Simulation summary

Cu2O (space group Pn-3m), +1.5% shear strain between [110] and [001]; SOGGA; softest optical mode frequency at q = 0 (negative if unstable): 63.57 cm⁻¹
rhombohedral Ca2OS (space group No. 166); optB88-vdW; softest optical mode frequency at q = 0 (negative if unstable): 167.8 cm⁻¹
triclinic Ba2LaRuO6 (space group No. 2), +1% biaxial strain in the (100) plane; DFT (PBEsol) (remark: not the ground state); softest optical mode frequency at q = 0 (negative if unstable): 54.13 cm⁻¹
rhombohedral cadmium(II) selenide (space group No. 160), -3% uniaxial strain along [1-100], other dimensions held; Stillinger-Weber (force field); softest optical mode frequency at q = 0 (negative if unstable): 41.05 cm⁻¹
monoclinic ZnN6 (space group No. 5), +1% uniaxial strain along [100]; DFT (PBEsol); softest optical mode frequency at q = 0 (negative if unstable): 55.87 cm⁻¹; average electronic part of the relative permittivity: 3.072; directionally averaged long-wavelength refractive index: 1.753
cubic MnFe2Sn (space group No. 225); SevenNet-l3i5 (machine-learned potential) (remark: not the ground state); softest optical mode frequency at q = 0 (negative if unstable): 102.9 cm⁻¹
cubic Sc4PSe3 (space group No. 221), -2% biaxial strain in the (111) plane; r2SCAN meta-GGA; softest optical mode frequency at q = 0 (negative if unstable): 81.68 cm⁻¹
cubic KAg3HfSe4 (space group No. 215); r2SCAN meta-GGA; softest optical mode frequency at q = 0 (negative if unstable): 34.54 cm⁻¹; average electronic part of the relative permittivity: 4.760; directionally averaged long-wavelength refractive index: 2.182; Δn (n_e − n_o): 0.000
tetragonal PtNiCoAl3 (space group No. 99); HSE06 hybrid DFT; softest optical mode frequency at q = 0 (negative if unstable): 78.71 cm⁻¹
orthorhombic Na2TlPO4 (space group No. 44); MACE-MPA-0 (machine-learned potential); softest optical mode frequency at q = 0 (negative if unstable): -102.7 cm⁻¹
rhombohedral CaMgSe2 (space group No. 166); vdW-DF-C09; softest optical mode frequency at q = 0 (negative if unstable): 120.8 cm⁻¹
tetragonal cadmium gallium oxide (space group No. 111), +2.4% biaxial strain in the (001) plane, other dimensions held; r2SCAN meta-GGA; softest optical mode frequency at q = 0 (negative if unstable): 91.24 cm⁻¹; average electronic part of the relative permittivity: 3.602; directionally averaged long-wavelength refractive index: 1.898
monoclinic Ca2HfTiSb4 (space group No. 10); DFT (PBEsol); softest optical mode frequency at q = 0 (negative if unstable): 51.66 cm⁻¹
fluorite-type platinum dialuminide (space group No. 225), -2.4% uniaxial strain along [001]; HSE12s; softest optical mode frequency at q = 0 (negative if unstable): 238.4 cm⁻¹
orthorhombic Ta5Mo (space group No. 65); HSE06 hybrid DFT; softest optical mode frequency at q = 0 (negative if unstable): 93.21 cm⁻¹
monoclinic elemental silicon (space group No. 12); GFN1-xTB (tight binding); softest optical mode frequency at q = 0 (negative if unstable): 88.56 cm⁻¹
rhombohedral TaMo4 (space group No. 166); HSE06 hybrid DFT; softest optical mode frequency at q = 0 (negative if unstable): 185.0 cm⁻¹
W2TiSiC4 (space group P3m1), -1% biaxial strain in the (0001) plane; PET-MAD-S 1.6 (machine-learned potential); softest optical mode frequency at q = 0 (negative if unstable): 62.24 cm⁻¹
3R-niobium(IV) selenide; r²SCAN+D3(BJ); softest optical mode frequency at q = 0 (negative if unstable): 134.3 cm⁻¹
Ga2B2N2SbAs (space group Cm); DFT (PBEsol); softest optical mode frequency at q = 0 (negative if unstable): 81.22 cm⁻¹
cubic Sn6SiO8 (space group No. 216), +2.25% shear strain between [110] and [001]; r2SCAN meta-GGA; softest optical mode frequency at q = 0 (negative if unstable): -47.59 cm⁻¹; average electronic part of the relative permittivity: 4.932
trigonal SrMg2H6 (space group No. 162); PET-MAD-S 1.6 (machine-learned potential); softest optical mode frequency at q = 0 (negative if unstable): 94.34 cm⁻¹
monoclinic CuBO2 (space group No. 12); DFT (PBEsol); softest optical mode frequency at q = 0 (negative if unstable): 131.2 cm⁻¹; mean phonon thermal conductivity κ_ph at a temperature of 300 K: 37.99 W m-1 K-1; average κ_L at 300 K (isotopically pure): 38.86 W m-1 K-1
Mg2CdZnO4 (space group P-42m); DFT (PBEsol); softest optical mode frequency at q = 0 (negative if unstable): 106.3 cm⁻¹; average electronic part of the relative permittivity: 4.178; directionally averaged long-wavelength refractive index: 2.044
orthorhombic Ta7Mo (space group No. 65); r2SCAN meta-GGA; softest optical mode frequency at q = 0 (negative if unstable): 94.26 cm⁻¹
rhombohedral KInC2O6 (space group No. 148), +0.8% biaxial strain in the (0001) plane; DFT (PBEsol); softest optical mode frequency at q = 0 (negative if unstable): 106.7 cm⁻¹; average electronic part of the relative permittivity: 2.799; directionally averaged long-wavelength refractive index: 1.673; Δn (n_e − n_o): -0.263
rhombohedral tin sesquiselenide (space group No. 166); rVV10; softest optical mode frequency at q = 0 (negative if unstable): 44.82 cm⁻¹
tetragonal Rb4NaInLi2Te4 (space group No. 121); DFT (PBEsol); softest optical mode frequency at q = 0 (negative if unstable): 15.85 cm⁻¹
orthorhombic GaAlB2N4 (space group No. 38), -2.25% biaxial strain in the (001) plane; r2SCAN meta-GGA; softest optical mode frequency at q = 0 (negative if unstable): 203.1 cm⁻¹
Ti2Pt2InSb (space group I-42d); DFT (PBEsol); softest optical mode frequency at q = 0 (negative if unstable): 82.81 cm⁻¹
monoclinic AlB2N3 (space group No. 8), at 5 GPa; rev-vdW-DF2; softest optical mode frequency at q = 0 (negative if unstable): 148.1 cm⁻¹; mean phonon thermal conductivity κ_ph at a temperature of 300 K: 164.2 W m-1 K-1; average κ_L at 300 K (isotopically pure): 171.5 W m-1 K-1
AgIO3 (space group R3m); DFT-LDA; softest optical mode frequency at q = 0 (negative if unstable): -146.9 cm⁻¹